{"compound": "RbTaO3", "space_group": "R3m", "method": "r²SCAN", "net magnetic moment per formula unit [μB]": 0.00}
{"compound": "CH3SI", "space_group": "P21", "method": "r2SCAN+D4", "net moment [μB/formula unit]": 0.00}
{"compound": "Li2Sr2LaN3", "space_group": "P3m1", "method": "rev-vdW-DF2", "total spin moment [μB per formula unit]": 0.00}
{"compound": "CuCdGe2O6", "space_group": "R3", "method": "r2SCAN+D3(BJ)", "remark": "another spin order may be lower", "magnetic moment [μB/formula unit]": 1.0}
{"compound": "Be₁₅Ni₈Ti₆", "space_group": "Fm3̄m", "method": "r²SCAN", "net magnetic moment per formula unit [μB]": 0.00}
{"compound": "chlormanganokalite (Cl₆K₄Mn)", "method": "r²SCAN", "remark": "the magnetic order is undecided", "total magnetic moment per formula unit [μB]": 0.00}
{"compound": "NiP₂Y", "space_group": "I4̄m2", "method": "r²SCAN", "magnetic moment per formula unit [μB]": 0.00}
{"compound": "AlCeLaO₆Ti", "space_group": "R3", "method": "HSE06", "remark": "another spin order may be lower", "net moment [μB per formula unit]": 2.0}
{"compound": "Cs2Gd2Sb2Se9", "space_group": "C2/m", "method": "r2SCAN+rVV10", "net magnetic moment [μB per formula unit]": 0.00}
{"compound": "AsOYZn", "space_group": "P4/nmm", "method": "r2SCAN+rVV10", "net magnetic moment per formula unit [μB]": 0.00}
{"compound": "BaB2O4", "space_group": "Pbcn", "method": "r2SCAN+rVV10", "magnetic moment [μB per formula unit]": 0.00}
{"compound": "Pb2As2O5", "space_group": "P21/c", "method": "r²SCAN", "total spin moment [μB per formula unit]": 0.00}
{"compound": "GeIrMnMo", "space_group": "F4̄3m", "method": "rSCAN", "remark": "doubtful", "magnetic moment per formula unit [μB]": 2.07}
{"compound": "Ba₃O₅V", "space_group": "I4/mcm", "method": "PBE+U", "net moment per formula unit [μB]": 0.00}
{"compound": "KRbS", "space_group": "P4/nmm", "method": "r²SCAN", "net magnetic moment [μB/formula unit]": 0.00}
{"compound": "N₄ZnZr₈", "space_group": "I4/m", "method": "r2SCAN+rVV10", "total magnetic moment [μB/formula unit]": 0.00}
{"compound": "KNaTe₂Zn", "space_group": "C2/m", "method": "PBE", "total magnetic moment per formula unit [μB]": 0.00}
{"compound": "Ni₆ScZn", "space_group": "P6̄m2", "method": "OFR2", "remark": "another spin order may be lower", "total spin moment [μB per formula unit]": 1.58}
{"compound": "LiNiO₂", "space_group": "C2/m", "method": "r2SCAN+U", "magnetic moment [μB per formula unit]": 0.00}
{"compound": "Br₅Cs₂Ir", "space_group": "P4/mmm", "method": "WC", "net magnetic moment [μB/formula unit]": 0.00}
{"compound": "Ni₂SiV₃", "space_group": "Fd3̄m", "method": "PBE", "magnetic moment per formula unit [μB]": 0.00}
{"compound": "Mn₂Ta", "space_group": "P6₃/mmc", "method": "optB86b-vdW", "remark": "in its own antiferromagnetic order", "net moment per formula unit [μB]": 0.00}
{"compound": "N₈P₄PbSn", "space_group": "Cm", "method": "r2SCAN+rVV10", "total spin moment [μB/formula unit]": 0.00}
{"compound": "Al₆TiZn", "space_group": "P4/mmm", "method": "r²SCAN", "total spin moment [μB per formula unit]": 0.00}